DFT results

Q: What does the study of a defect in HSE06 (with r2SCAN's lattice and size correction) give for Cr on Zr's site in Hf3ZrO8 in P-1?
A: The HSE06 donor charge transition level below the conduction band minimum is 4.76 eV, the E_A − E_VBM of the defect (HSE06) is 1.47 eV and the deepest defect energy level above the VBM or below the CBM, whichever is closer (DFT-HSE06) is 1.47 eV.

Task: estimate the the study of a defect in HSE06 (with r2SCAN's lattice and size correction) result for a missing Te atom in Na2LiCuTe2 in P-4m2, #115.
Answer: HSE06 donor charge transition level below the conduction band minimum 0.98 eV and deepest defect energy level above the VBM or below the CBM, whichever is closer (DFT-HSE06) 0.98 eV

Q: What does the study of a defect in HSE06 (with r2SCAN+rVV10's lattice and size correction) give for H at an interstitial site in Ba3ScSb3 in Cmce, #64?
A: The HSE06 donor charge transition level below the conduction band minimum is 0.73 eV, the E_A − E_VBM of the defect (HSE06) is 0.61 eV, the deepest defect energy level above the VBM or below the CBM, whichever is closer (DFT-HSE06) is 0.61 eV and the HSE06 formation energy of H_i⁺ at the VBM (H2 gas reference) is 0.61 eV.